Simulation summary

LDA gives the lanthanum cobalt germanide LaCo2Ge2 (space group I4/mmm) a unit cell volume (Z = 2) of 161.8 Å³.
PET-MAD-S 1.6+D3(BJ) (machine-learned potential) gives B4Sb5Sc (space group I-4) a unit cell volume of 415.1 Å³, a number of atoms in the cell of 20 and a volume per atom of 20.76 Å³.
rev-vdW-DF2 predicts that the platinum telluride PtTe2 (space group I4/mmm) has a unit cell volume (Z = 4) of 324.7 Å³.
PBE+U gives BiMnVO6 (space group P42nm) a unit cell volume of 219.4 Å³, a number of formula units Z of 2 and a volume per atom of 12.19 Å³.
MS2 gives AgCuCl2 (space group R3m) a unit cell volume (hexagonal axes, 12 atoms) of 267.6 Å³.
SevenNet-l3i5 (machine-learned potential) predicts that O8Pb2SiSn (space group P2) has a unit cell volume of 146.5 Å³ and a number of formula units Z of 1.
BEEF-vdW predicts that intermetallic Pt2Co5Ni3 (space group P3m1) has a unit cell volume (10 atoms) of 123.2 Å³.
HISS gives C2GeSnV2 (space group I-4m2) a unit cell volume of 200.2 Å³, a number of atoms in the cell of 12 and a volume per atom of 16.68 Å³.
r²SCAN gives Zr2Nb (space group I4/mmm) a unit cell volume (Z = 2) of 127.5 Å³.
PET-OMat-S (machine-learned potential) predicts that Ta2Nb2As4SbP3 (space group Cm) has a unit cell volume of 437.9 Å³ and a number of atoms in the cell of 24.
rigid-ion Morse (force field) predicts that O4SiTi (space group C2) has a unit cell volume (36 atoms) of 503.9 Å³.
r²SCAN gives AsSbSe3 (space group R3m) a unit cell volume (hexagonal axes, Z = 3) of 391.1 Å³.
PET-OMAD-S+D3(BJ) (machine-learned potential) gives the strontium indium oxide SrIn2O4 (space group Ama2) a unit cell volume of 473.4 Å³ and a number of atoms in the cell of 28.
r²SCAN+U+rVV10 gives the rubidium vanadium oxide RbVO2 (space group I-42d) a unit cell volume (16 atoms) of 266.4 Å³ and a volume per atom of 16.65 Å³.
r²SCAN predicts that monoclinic Co2NiSe4 has a unit cell volume of 233.5 Å³ and a number of formula units Z of 2.
LC-ωPBE predicts that the lithium cadmium iodide Li2CdI4 (space group C2/m) has a unit cell volume of 467.6 Å³ and a number of formula units Z of 2.
r²SCAN gives the lanthanum palladium carbide La4PdC (space group C2/c) a unit cell volume (Z = 4) of 693.8 Å³ and a volume per atom of 28.91 Å³.
HSE06 predicts that the tantalum niobium tungsten carbide TaNb2WC4 (space group R3m) has a unit cell volume (hexagonal axes) of 259.5 Å³ and a number of formula units Z of 3.
RPBE predicts that the titanium germanide TiGe (space group F-43m) has a unit cell volume (8 atoms) of 209.3 Å³ and a volume per atom of 26.17 Å³.
HSE06 gives InTiTaO6 (space group Pc) a unit cell volume of 411.5 Å³ and a number of atoms in the cell of 36.
PBEsol gives AlAsGaSb (space group P3m1) a unit cell volume (4 atoms) of 102.9 Å³.
PET-OMAD-S (machine-learned potential) predicts that Cu3Ga (space group Pmmn) has a unit cell volume (8 atoms) of 96.11 Å³ and a volume per atom of 12.01 Å³.
r²SCAN gives KLiMgS2 (space group I-4m2) a unit cell volume (Z = 2) of 221.4 Å³.
r²SCAN+D3(BJ)+SOC gives intermetallic TiPtZn (space group Cmcm) a unit cell volume of 180.6 Å³ and a number of atoms in the cell of 12.
PET-OMATPES (a learned potential that was trained on r²SCAN), at its own relaxed structure and not DFT's gives columbite CaNb2O6 a unit cell volume (36 atoms) of 460.4 Å³.
r²SCAN predicts that ordered ScTe0.5S0.5 (space group R3m) has a unit cell volume (hexagonal axes, 12 atoms) of 254.5 Å³.
r²SCAN gives ordered YIn0.5Ga0.5 (space group P4/mmm) a unit cell volume of 98.54 Å³ and a number of atoms in the cell of 4.
r²SCAN gives the cobalt zinc aluminum boride Co5Zn2AlB2 (space group P4/mbm) a unit cell volume (20 atoms) of 201.4 Å³ and a volume per atom of 10.07 Å³.
PET-OMAD-S (machine-learned potential) gives intermetallic Ba3Li2Zn (space group P4/mmm) a unit cell volume of 222.3 Å³, a number of atoms in the cell of 6 and a volume per atom of 37.05 Å³.
WC gives L11 CuNi a unit cell volume (hexagonal axes) of 65.33 Å³ and a number of formula units Z of 3.
r²SCAN gives intermetallic VW8 (space group I4/mmm) a unit cell volume of 282.1 Å³ and a number of formula units Z of 2.
PBEsol predicts that FMnRaSb (space group P4/nmm) (remark: not the ground state) has a unit cell volume of 195.8 Å³, a number of formula units Z of 2 and a volume per atom of 24.47 Å³.